Calculated properties

MgBeTe2 (space group I-42d) by a thermal average over PBEsol's bands (fitted to HSE06's, with spin-orbit coupling) => electrons' conductivity mass on HSE06's bands 0.387 mₑ